DFT results

CrIrNi (P21/m), (010) surface, 10.4 Å film / DFT-r2SCAN / work function: 5.2 eV
Fe₅P₆TeO₂₄ (P1, triclinic) / r2SCAN+U / net magnetic moment: 0.1 μB/atom
InB₂N₃ (P3m1, trigonal) / DFT (LDA) / volume: 9 Å³/atom
Ba₃CrU₂O₉ (Cm, monoclinic) / r2SCAN+U / net magnetic moment: 0.0 μB/atom
LiInBr₂ (Pnma, orthorhombic) / r2SCAN+rVV10 / energy above hull: 55 meV/atom / cohesive energy: 2.99 eV/atom / density: 4.30 g/cm³
Ni₅Pt₆ (P2/m, monoclinic) / DFT-r2SCAN / formation energy: 0.0 eV/atom
6H SiC (0001)B/hexagonal MoTe₂ (0001) / r2SCAN+rVV10 with HSE06 band edges / valence offset (film less substrate): -0.0816 eV / conduction offset (film less substrate): 1.62 eV
Cs2NaErCl6 (Fm-3m), interstitial H / DFT-HSE06 (remark: 4f levels left out) / transition level above valence band (+1/-1): 3.82 eV / transition level below conduction band (+1/-1): 2.90 eV
WSiC₂ (R3m, rhombohedral), uniaxial strain ε = +0.8% along [11̄00] / PET-MAD-S 1.6 (machine-learned potential) / volume: 11 Å³/atom
TaPt7 (C2/m) / DFT-r2SCAN / shear modulus: 93.3 GPa / Young's modulus: 251 GPa / Poisson ratio: 0.35 / density: 20.8 g/cm³ / hydrostatic bulk modulus: 274 GPa / universal anisotropy index: 0.53
CaInGe (P-62m) / DFT-r2SCAN / nearest neighbours (In–Ge): 2.84 Å / nearest neighbours (Ca–Ge): 3.02 Å
YCuS₂ (1 0 1) (Pnma, orthorhombic), S-terminated, with Cu beneath, from the bulk band edges / DFT-r2SCAN / surface ionization energy: 5.5 eV
Sc2PSe (P4/mmm) / DFT-PBEsol / formation energy: -1.7 eV/atom
HfP₂O₆F₂ (P3̄m1, trigonal) / r2SCAN+rVV10 / bulk over shear modulus: 1.14 / longitudinal sound speed: 4.44 km/s / transverse sound speed: 2.82 km/s / mean sound speed: 3.10 km/s / Debye temperature: 390 K / minimum lattice thermal conductivity: 1.0 W/(m K)
Ta3Nb2Au (P4/mmm) / DFT-r2SCAN / mean Bader basin volume (Ta): 17.4 Å³ / mean Bader basin volume (Nb): 16.7 Å³ / mean Bader basin volume (Au): 21.7 Å³
CaCu₂Zn (P6₃/mmc, hexagonal) / DFT-r2SCAN / interband ε2 (3 eV): 3.7 / interband ε2 (5 eV): 4.6
chalcopyrite AgGaS₂ (I4̄2d, tetragonal) / an optimally tuned hybrid with spin-orbit coupling / theoretical band gap: 2.6 eV; vs measured: band gap = 2.76 eV (298 K)
alpha-quartz SiO₂, B_Si–Mg_Si center / DFT-r2SCAN (remark: the host may rearrange around B_Si–Mg_Si(+2)) / transition level above valence band (+2/0): -0.55 eV
SrSi₆N₈ (1 1 0) (Imm2, orthorhombic) / DFT-r2SCAN / surface ionization energy: 4.5 eV
Mg₃RhAg (C2/c, monoclinic) / DFT-r2SCAN / density of states within about 0.4 eV of the Fermi level: 0.368 states/eV per atom
LiNbO3-type MgTiO₃ (R3c, rhombohedral) / B3PW91 / theoretical widest gap near the Fermi level: 5.287 eV / theoretical gap between filled and empty levels: 5.287 eV; vs measured: MgTiO3 (geikielite, R-3): band gap = 3.7 eV
monoclinic HfO₂, In_Hf–Sr_Hf center / DFT-HSE06 (remark: the host may rearrange around In_Hf–Sr_Hf(-1)) / net spin moment (charge -1): 0 μB
TiNbMo₄ (1 0 0) (Cmmm, orthorhombic), 8.9 Å slab / SG4 / work function: 4.4 eV
Ti₂NH (P3m1, trigonal) / DFT-r2SCAN / daylight through a 10 nm film: 23 % / width of hyperbolic range: 0.00 eV / mean interband ε2 from 800 to 2500 nm: 36